Calculated properties

| crystal | symmetry | case | theory | remark | result |
|---|---|---|---|---|---|
| h-BN | P6$_{3}$/mmc, No. 194 | substitutional W impurity at the B site ($\mathrm{W_{B}}$), at the chemical potential limit most favorable to the defect | r2SCAN+rVV10 with HSE06 band edges | - | formation energy for E$_{F}$ in the middle of the band gap 6.07 eV |
| cubic Ir$_{3}$Ge$_{7}$(100) grown on cubic lithium bromide (100) | - | - | r2SCAN+rVV10 | - | smallest cross-interface atomic separation 2.64 Å; interface dipole barrier 0.89 eV |
| cubic thorium(110) grown on cubic copper(110), fit 4 | - | - | r2SCAN+rVV10 | - | W$_{sep}$ 3.13 J/m^2; smallest cross-interface atomic separation 2.70 Å; work function difference (Th minus Cu) -1.36 eV |
| Bi$_{3}$LaSe$_{6}$ | P2$_{1}$/m, No. 11 | substitutional Mg impurity at the La site ($\mathrm{Mg_{La}}$) | DD-RSH-CAM | - | E(+/-) - E$_{VBM}$ 0.46 eV; E$_{CBM}$ - E(+/-) 1.12 eV |
| IrSF | R3m, No. 160 | T = 600 K | r2SCAN+rVV10 | - | frequency below which phonons contribute 50% of κ$_{L}$ in 100 nm grains 77 1/cm; frequency below which phonons contribute 90% of κ$_{L}$ in 100 nm grains 137 1/cm |
| Sr3AlO4F | I4/mcm | temperature: 300 | Boltzmann equation in r2SCAN+rVV10 | - | κ$_{l}$,avg (300 K, phonon BTE, r2SCAN) 2.34 W/(m K); lowest principal lattice thermal conductivity at 300 K from the phonon Boltzmann equation with r2SCAN force constants 2.26 W/(m K); ratio of maximum to minimum directional lattice thermal conductivity at 300 K from the Boltzmann transport equation with the r2SCAN functional 1.05; mean ratio of phonon line width to phonon frequency at 300 K (DFT-BTE, r2SCAN) 4.40 %; off-diagonal share of the lattice thermal conductivity at 300 K from r2SCAN Boltzmann transport 19.90 % |
| orthorhombic silver selenate (111) grown on hexagonal CaIn$_{2}$P$_{2}$(0001) | - | - | r2SCAN+rVV10 | - | W$_{sep}$ 1.20 J/m^2; smallest cross-interface atomic separation 2.24 Å; interface dipole barrier 0.30 eV |
| Ga$_{4}$Ni$_{5}$Mg | P4/mmm, No. 123 | - | DFT (r2SCAN) | - | average net Bader charge per Mg atom 1.56 e; average net Bader charge per Ni atom -0.57 e; average net Bader charge per Ga atom 0.32 e |
| Rb2NaTlF6 | C2/m | - | DFT (r2SCAN) | - | energy above the convex hull 0.0 meV per atom; atomisation energy per atom 3.67 eV atom⁻¹; ρ$_{calc}$ 5.00 g/cc; heat of formation with spin-orbit effects included -2.662 eV atom⁻¹ |
| Sr2GeS4 | Pnma | - | r2SCAN+rVV10 shifted to the HSE06 gap | - | real part of the refractive index for E ∥ a at 589 nm 2.31; index of refraction for b-polarized light (589 nm) 2.35; refractive index along the c axis at 589 nm 2.28 |
| Zn$_{4}$PdMg | F$\bar{4}$3m, No. 216 | - | DFT (r2SCAN) | - | d$_{NN}$(Zn–Zn) 2.48 Å; minimum Pd–Zn interatomic distance 2.91 Å; minimum Mg–Zn interatomic distance 2.92 Å |
| HfGe | Cmcm, No. 63 | - | DFT (r2SCAN) | - | ρ$_{calc}$ 11.54 g/cc; formation energy with respect to competing phases 23 meV per atom; atomisation energy per atom 5.83 eV atom⁻¹; density of states at the Fermi level 0.30 per eV per atom |
| I41/amd Sn(101) on I41md NbAs(103), fit 3 | - | - | r2SCAN+rVV10 | - | W$_{sep}$ 1.24 J/m^2; smallest cross-interface atomic separation 2.68 Å; work function difference (Sn minus NbAs) -0.534 eV |
| o-SiP | - | hole transport | r2SCAN + spin-orbit coupling | - | 300 K Seebeck coefficient when doped to 1e+18 carriers per cubic centimeter 543 μV/K; 300 K Seebeck coefficient when doped to 1e+19 carriers per cubic centimeter 346 μV/K; 300 K Seebeck coefficient when doped to 1e+20 carriers per cubic centimeter 162 μV/K |
| AgCuPd$_{6}$ | P4/mmm, No. 123 | - | DFT (r2SCAN) | metallic, and in good metals electrons carry most of the heat | B/G ratio 3.38; P-wave velocity V$_{P}$ 4.52 km/s; transverse elastic wave velocity v$_{t}$ 2.08 km/s; Debye sound velocity v$_{D}$ 2.35 km/s; Debye temp. 285 K; κ$_{min}$ 0.80 W/(m K) |
| OsNa$_{4}$N$_{3}$ | Cc, No. 9 | - | DFT (r2SCAN) | - | cell volume per atom 16.1 Å^3/atom |